Simulation summary

Compound; Symmetry; Case; Theory; Remark; Result
β′-Mg₉Si₅; -; mobile holes (h⁺); HSE06 with spin–orbit coupling; -; "Seebeck coefficient at 600 K and a carrier concentration of 1e+18 cm⁻³ -28 uV/K; Seebeck coefficient at 600 K and a carrier concentration of 1e+19 cm⁻³ 155 uV/K; Seebeck coefficient at 600 K and a carrier concentration of 1e+20 cm⁻³ 150 uV/K; Seebeck coefficient at 600 K and a carrier concentration of 1e+21 cm⁻³ 81 uV/K"
Y₃LiSi₂O₈F₂; C2/c, monoclinic; mobile holes (h⁺); r²SCAN with spin–orbit coupling; The holes are so heavy that they may hop rather than move in bands, which the calculation assumes; "Seebeck coefficient at 600 K and a carrier concentration of 1e+18 cm⁻³ 776 uV/K; Seebeck coefficient at 600 K and a carrier concentration of 1e+19 cm⁻³ 578 uV/K; Seebeck coefficient at 600 K and a carrier concentration of 1e+20 cm⁻³ 379 uV/K; Seebeck coefficient at 600 K and a carrier concentration of 1e+21 cm⁻³ 181 uV/K"
defect chalcopyrite zinc indium selenide; -; n-type carriers; HSE06 with spin–orbit coupling; -; "Seebeck coefficient at 600 K and a carrier concentration of 1e+18 cm⁻³ -348 uV/K; Seebeck coefficient at 600 K and a carrier concentration of 1e+19 cm⁻³ -166 uV/K; Seebeck coefficient at 600 K and a carrier concentration of 1e+20 cm⁻³ -52 uV/K"
La3(BO3)S3; P-1; electrons; HSE06 with spin–orbit coupling; -; "Seebeck coefficient at 600 K and a carrier concentration of 1e+18 cm⁻³ -550 uV/K; Seebeck coefficient at 600 K and a carrier concentration of 1e+19 cm⁻³ -351 uV/K; Seebeck coefficient at 600 K and a carrier concentration of 1e+20 cm⁻³ -155 uV/K"
WZnCa₂N₄; Pmn2₁, orthorhombic; mobile holes (h⁺); r²SCAN with spin–orbit coupling; The holes are so heavy that they may hop rather than move in bands, which the calculation assumes; "Seebeck coefficient at 600 K and a carrier concentration of 1e+18 cm⁻³ 838 uV/K; Seebeck coefficient at 600 K and a carrier concentration of 1e+19 cm⁻³ 640 uV/K; Seebeck coefficient at 600 K and a carrier concentration of 1e+20 cm⁻³ 442 uV/K; Seebeck coefficient at 600 K and a carrier concentration of 1e+21 cm⁻³ 246 uV/K"
SiAs2Te4; R-3m; holes; r²SCAN with spin–orbit coupling; The undoped crystal's own electrons and holes change the coefficient by 10 μV/K or more up to 10²⁰ per cm³ at 300 K, up to 10²⁰ at 600 K and up to 10²¹ at 900 K, and the second set's often at heavier doping and lower temperature too. Those values, of which some even have their sign reversed, hang on the overlap, and on giving electrons and holes the same relaxation time. r2SCAN can close a real gap. HSE06 gives these bands a gap of 0.02 eV; "Seebeck coefficient at 600 K and a carrier concentration of 1e+18 cm⁻³ -3 uV/K; Seebeck coefficient at 600 K and a carrier concentration of 1e+20 cm⁻³ 69 uV/K; Seebeck coefficient at 600 K and a carrier concentration of 1e+21 cm⁻³ 64 uV/K"
In₂ZnTeS₃; P1, triclinic; mobile holes (h⁺); HSE06 with spin–orbit coupling; -; "Seebeck coefficient at 600 K and a carrier concentration of 1e+18 cm⁻³ 594 uV/K; Seebeck coefficient at 600 K and a carrier concentration of 1e+19 cm⁻³ 398 uV/K; Seebeck coefficient at 600 K and a carrier concentration of 1e+20 cm⁻³ 220 uV/K; Seebeck coefficient at 600 K and a carrier concentration of 1e+21 cm⁻³ 95 uV/K"
In₂GeTe₄; I4̄2m, tetragonal; n-type carriers; HSE06 with spin–orbit coupling; -; "Seebeck coefficient at 600 K and a carrier concentration of 1e+18 cm⁻³ -146 uV/K; Seebeck coefficient at 600 K and a carrier concentration of 1e+19 cm⁻³ -266 uV/K; Seebeck coefficient at 600 K and a carrier concentration of 1e+20 cm⁻³ -138 uV/K; Seebeck coefficient at 600 K and a carrier concentration of 1e+21 cm⁻³ -44 uV/K"
WTa₁₂O₃₃; C2, monoclinic; n-type carriers; r²SCAN with spin–orbit coupling; -; "Seebeck coefficient at 600 K and a carrier concentration of 1e+18 cm⁻³ -568 uV/K; Seebeck coefficient at 600 K and a carrier concentration of 1e+19 cm⁻³ -371 uV/K; Seebeck coefficient at 600 K and a carrier concentration of 1e+20 cm⁻³ -181 uV/K; Seebeck coefficient at 600 K and a carrier concentration of 1e+21 cm⁻³ -50 uV/K"
CaRh2B2; Fddd; holes; HSE06 with spin–orbit coupling; -; "Seebeck coefficient at 600 K and a carrier concentration of 1e+18 cm⁻³ 7 uV/K; Seebeck coefficient at 600 K and a carrier concentration of 1e+19 cm⁻³ 8 uV/K; Seebeck coefficient at 600 K and a carrier concentration of 1e+20 cm⁻³ 9 uV/K; Seebeck coefficient at 600 K and a carrier concentration of 1e+21 cm⁻³ 22 uV/K"
barium hexafluorostannate; R3̄, rhombohedral; mobile holes (h⁺); r²SCAN with spin–orbit coupling; The holes are so heavy that they may hop rather than move in bands, which the calculation assumes; "Seebeck coefficient at 600 K and a carrier concentration of 1e+18 cm⁻³ 935 uV/K; Seebeck coefficient at 600 K and a carrier concentration of 1e+19 cm⁻³ 737 uV/K; Seebeck coefficient at 600 K and a carrier concentration of 1e+20 cm⁻³ 538 uV/K; Seebeck coefficient at 600 K and a carrier concentration of 1e+21 cm⁻³ 340 uV/K"
Ba2ZnBi2; Ibam; holes; r²SCAN with spin–orbit coupling; The undoped crystal's own electrons and holes change the coefficient by 10 μV/K or more up to 10²⁰ per cm³ at 300 K, up to 10²⁰ at 600 K and up to 10²⁰ at 900 K, and the second set's often at heavier doping and lower temperature too. Those values hang on the overlap, and on giving electrons and holes the same relaxation time. r2SCAN can close a real gap. HSE06 gives these bands no gap; "Seebeck coefficient at 600 K and a carrier concentration of 1e+18 cm⁻³ 20 uV/K; Seebeck coefficient at 600 K and a carrier concentration of 1e+19 cm⁻³ 24 uV/K; Seebeck coefficient at 600 K and a carrier concentration of 1e+20 cm⁻³ 58 uV/K; Seebeck coefficient at 600 K and a carrier concentration of 1e+21 cm⁻³ 40 uV/K"
ZrTiO4; P2/c; holes; HSE06 with spin–orbit coupling; -; "Seebeck coefficient at 600 K and a carrier concentration of 1e+18 cm⁻³ 797 uV/K; Seebeck coefficient at 600 K and a carrier concentration of 1e+19 cm⁻³ 599 uV/K; Seebeck coefficient at 600 K and a carrier concentration of 1e+20 cm⁻³ 403 uV/K; Seebeck coefficient at 600 K and a carrier concentration of 1e+21 cm⁻³ 222 uV/K"
Ba₂OTe; P4/nmm, tetragonal; mobile holes (h⁺); HSE06 with spin–orbit coupling; -; "Seebeck coefficient at 600 K and a carrier concentration of 1e+18 cm⁻³ 649 uV/K; Seebeck coefficient at 600 K and a carrier concentration of 1e+19 cm⁻³ 452 uV/K; Seebeck coefficient at 600 K and a carrier concentration of 1e+20 cm⁻³ 259 uV/K; Seebeck coefficient at 600 K and a carrier concentration of 1e+21 cm⁻³ 99 uV/K"
rock-salt sodium hydride; -; mobile holes (h⁺); r²SCAN with spin–orbit coupling; -; "Seebeck coefficient at 600 K and a carrier concentration of 1e+18 cm⁻³ 839 uV/K; Seebeck coefficient at 600 K and a carrier concentration of 1e+19 cm⁻³ 641 uV/K; Seebeck coefficient at 600 K and a carrier concentration of 1e+20 cm⁻³ 443 uV/K; Seebeck coefficient at 600 K and a carrier concentration of 1e+21 cm⁻³ 248 uV/K"
ordered Mg₀.₅Hg₀.₅S; P4̄m2, tetragonal; n-type carriers; HSE06 with spin–orbit coupling; -; "Seebeck coefficient at 600 K and a carrier concentration of 1e+18 cm⁻³ -376 uV/K; Seebeck coefficient at 600 K and a carrier concentration of 1e+19 cm⁻³ -189 uV/K; Seebeck coefficient at 600 K and a carrier concentration of 1e+20 cm⁻³ -61 uV/K"
Sn₃TeS₈; R3̄m, rhombohedral; n-type carriers; r²SCAN with spin–orbit coupling; The undoped crystal's own electrons and holes change the coefficient by 10 μV/K or more up to 10¹⁸ per cm³ at 600 K and up to 10¹⁹ at 900 K, and the second set's often at heavier doping and lower temperature too. Those values hang on the gap, and on giving electrons and holes the same relaxation time. r2SCAN usually makes a gap too narrow. HSE06 gives these bands a gap of 0.96 eV; "Seebeck coefficient at 600 K and a carrier concentration of 1e+18 cm⁻³ -385 uV/K; Seebeck coefficient at 600 K and a carrier concentration of 1e+19 cm⁻³ -342 uV/K; Seebeck coefficient at 600 K and a carrier concentration of 1e+20 cm⁻³ -161 uV/K; Seebeck coefficient at 600 K and a carrier concentration of 1e+21 cm⁻³ -48 uV/K"
β-barium metaphosphate; -; n-type carriers; r²SCAN with spin–orbit coupling; -; "Seebeck coefficient at 600 K and a carrier concentration of 1e+18 cm⁻³ -493 uV/K; Seebeck coefficient at 600 K and a carrier concentration of 1e+19 cm⁻³ -297 uV/K; Seebeck coefficient at 600 K and a carrier concentration of 1e+20 cm⁻³ -124 uV/K"
ZrAg₃F₇; Cm, monoclinic; mobile holes (h⁺); r²SCAN with spin–orbit coupling; The holes are so heavy that they may hop rather than move in bands, which the calculation assumes; "Seebeck coefficient at 600 K and a carrier concentration of 1e+18 cm⁻³ 842 uV/K; Seebeck coefficient at 600 K and a carrier concentration of 1e+19 cm⁻³ 643 uV/K; Seebeck coefficient at 600 K and a carrier concentration of 1e+20 cm⁻³ 445 uV/K; Seebeck coefficient at 600 K and a carrier concentration of 1e+21 cm⁻³ 245 uV/K"
NaHF2; R-3m; holes; HSE06 with spin–orbit coupling; -; "Seebeck coefficient at 600 K and a carrier concentration of 1e+18 cm⁻³ 879 uV/K; Seebeck coefficient at 600 K and a carrier concentration of 1e+19 cm⁻³ 680 uV/K; Seebeck coefficient at 600 K and a carrier concentration of 1e+20 cm⁻³ 482 uV/K; Seebeck coefficient at 600 K and a carrier concentration of 1e+21 cm⁻³ 286 uV/K"
Ag5PTe2S4; Amm2; holes; HSE06 with spin–orbit coupling; -; "Seebeck coefficient at 600 K and a carrier concentration of 1e+18 cm⁻³ -31 uV/K; Seebeck coefficient at 600 K and a carrier concentration of 1e+19 cm⁻³ 10 uV/K; Seebeck coefficient at 600 K and a carrier concentration of 1e+20 cm⁻³ 161 uV/K; Seebeck coefficient at 600 K and a carrier concentration of 1e+21 cm⁻³ 46 uV/K"
titanium niobate; Cm, monoclinic; mobile holes (h⁺); HSE06 with spin–orbit coupling; The holes are so heavy that they may hop rather than move in bands, which the calculation assumes; "Seebeck coefficient at 600 K and a carrier concentration of 1e+18 cm⁻³ 801 uV/K; Seebeck coefficient at 600 K and a carrier concentration of 1e+19 cm⁻³ 603 uV/K; Seebeck coefficient at 600 K and a carrier concentration of 1e+20 cm⁻³ 403 uV/K; Seebeck coefficient at 600 K and a carrier concentration of 1e+21 cm⁻³ 195 uV/K"
TiBa₂S₄; Pnma, orthorhombic; n-type carriers; r²SCAN with spin–orbit coupling; -; "Seebeck coefficient at 600 K and a carrier concentration of 1e+18 cm⁻³ -652 uV/K; Seebeck coefficient at 600 K and a carrier concentration of 1e+19 cm⁻³ -455 uV/K; Seebeck coefficient at 600 K and a carrier concentration of 1e+20 cm⁻³ -266 uV/K; Seebeck coefficient at 600 K and a carrier concentration of 1e+21 cm⁻³ -114 uV/K"
Sc2S3; C2/c; electrons; r²SCAN with spin–orbit coupling; -; "Seebeck coefficient at 600 K and a carrier concentration of 1e+18 cm⁻³ -593 uV/K; Seebeck coefficient at 600 K and a carrier concentration of 1e+19 cm⁻³ -398 uV/K; Seebeck coefficient at 600 K and a carrier concentration of 1e+20 cm⁻³ -224 uV/K; Seebeck coefficient at 600 K and a carrier concentration of 1e+21 cm⁻³ -82 uV/K"
Li₂CsCl₃; Pbcn, orthorhombic; n-type carriers; HSE06 with spin–orbit coupling; -; "Seebeck coefficient at 600 K and a carrier concentration of 1e+18 cm⁻³ -470 uV/K; Seebeck coefficient at 600 K and a carrier concentration of 1e+19 cm⁻³ -276 uV/K; Seebeck coefficient at 600 K and a carrier concentration of 1e+20 cm⁻³ -109 uV/K"
CuMg2GaS4; I-42m; holes; r²SCAN with spin–orbit coupling; -; "Seebeck coefficient at 600 K and a carrier concentration of 1e+18 cm⁻³ 849 uV/K; Seebeck coefficient at 600 K and a carrier concentration of 1e+19 cm⁻³ 651 uV/K; Seebeck coefficient at 600 K and a carrier concentration of 1e+20 cm⁻³ 453 uV/K; Seebeck coefficient at 600 K and a carrier concentration of 1e+21 cm⁻³ 260 uV/K"
cadmium(II) sulfate; Cmcm, orthorhombic; n-type carriers; HSE06 with spin–orbit coupling; -; "Seebeck coefficient at 600 K and a carrier concentration of 1e+18 cm⁻³ -479 uV/K; Seebeck coefficient at 600 K and a carrier concentration of 1e+19 cm⁻³ -284 uV/K; Seebeck coefficient at 600 K and a carrier concentration of 1e+20 cm⁻³ -113 uV/K"
C₁₆H₁₆CdN₆O₈; P1̄, triclinic; n-type carriers; r²SCAN with spin–orbit coupling; The electrons are so heavy that they may hop rather than move in bands, which the calculation assumes; "Seebeck coefficient at 600 K and a carrier concentration of 1e+18 cm⁻³ -750 uV/K; Seebeck coefficient at 600 K and a carrier concentration of 1e+19 cm⁻³ -551 uV/K; Seebeck coefficient at 600 K and a carrier concentration of 1e+20 cm⁻³ -352 uV/K; Seebeck coefficient at 600 K and a carrier concentration of 1e+21 cm⁻³ -140 uV/K"
ordered Ga₀.₇₅Al₀.₂₅N; Cm, monoclinic; n-type carriers; HSE06 with spin–orbit coupling; -; "Seebeck coefficient at 600 K and a carrier concentration of 1e+18 cm⁻³ -397 uV/K; Seebeck coefficient at 600 K and a carrier concentration of 1e+19 cm⁻³ -207 uV/K; Seebeck coefficient at 600 K and a carrier concentration of 1e+20 cm⁻³ -67 uV/K"
MgAsS3; C2/m; holes; HSE06 with spin–orbit coupling; -; "Seebeck coefficient at 600 K and a carrier concentration of 1e+18 cm⁻³ 787 uV/K; Seebeck coefficient at 600 K and a carrier concentration of 1e+19 cm⁻³ 588 uV/K; Seebeck coefficient at 600 K and a carrier concentration of 1e+20 cm⁻³ 390 uV/K; Seebeck coefficient at 600 K and a carrier concentration of 1e+21 cm⁻³ 194 uV/K"
Cr₂CaSrO₈; I4̄m2, tetragonal; n-type carriers; HSE06 with spin–orbit coupling; -; "Seebeck coefficient at 600 K and a carrier concentration of 1e+18 cm⁻³ -625 uV/K; Seebeck coefficient at 600 K and a carrier concentration of 1e+19 cm⁻³ -427 uV/K; Seebeck coefficient at 600 K and a carrier concentration of 1e+20 cm⁻³ -235 uV/K; Seebeck coefficient at 600 K and a carrier concentration of 1e+21 cm⁻³ -82 uV/K"
W₄Zn₃MgO₁₆; P2, monoclinic; mobile holes (h⁺); r²SCAN with spin–orbit coupling; -; "Seebeck coefficient at 600 K and a carrier concentration of 1e+18 cm⁻³ 797 uV/K; Seebeck coefficient at 600 K and a carrier concentration of 1e+19 cm⁻³ 599 uV/K; Seebeck coefficient at 600 K and a carrier concentration of 1e+20 cm⁻³ 400 uV/K; Seebeck coefficient at 600 K and a carrier concentration of 1e+21 cm⁻³ 203 uV/K"